At the r2SCAN with spin–orbit coupling level, orthorhombic C2H2BrN3 (Pbca) shows a valence spin splitting of 0.00 meV, a valence spin splitting coefficient α of 0.00 eV Å, a conduction spin splitting of 0.00 meV and a conduction spin splitting coefficient α of 0.00 eV Å.

According to r2SCAN with spin–orbit coupling, monoclinic Sn3Se2S2 (C2/m) has a valence spin splitting of 0.00 meV, a valence spin splitting coefficient α of 0.00 eV Å, a conduction spin splitting of 0.00 meV and a conduction spin splitting coefficient α of 0.00 eV Å.

At the r2SCAN with spin–orbit coupling level, monoclinic InBr3 (indium tribromide) (C2/m) shows a valence spin splitting of 0.00 meV, a valence spin splitting coefficient α of 0.00 eV Å, a conduction spin splitting of 0.00 meV and a conduction spin splitting coefficient α of 0.00 eV Å.

At the r2SCAN with spin–orbit coupling level, Fr2In4O7 (P-31m) shows a valence spin splitting of 0.00 meV, a valence spin splitting coefficient α of 0.00 eV Å, a conduction spin splitting of 0.00 meV and a conduction spin splitting coefficient α of 0.00 eV Å.

At the r2SCAN with spin–orbit coupling level, tetragonal SrPbMo2O8 (I-4m2) shows a valence spin splitting of 0.00 meV and a conduction spin splitting of 60 meV.

At the r2SCAN with spin–orbit coupling level, C3H5N5O2 (C2/c) shows a valence spin splitting of 0.00 meV, a valence spin splitting coefficient α of 0.00 eV Å, a conduction spin splitting of 0.00 meV and a conduction spin splitting coefficient α of 0.00 eV Å.

At the r2SCAN with spin–orbit coupling level, monoclinic AuAsO4 (Cc) shows a valence spin splitting of 85 meV and a conduction spin splitting of 4 meV.

At the r2SCAN with spin–orbit coupling level, monoclinic Ba5P8 (C2/m) shows a valence spin splitting of 0.00 meV, a valence spin splitting coefficient α of 0.00 eV Å, a conduction spin splitting of 0.00 meV and a conduction spin splitting coefficient α of 0.00 eV Å.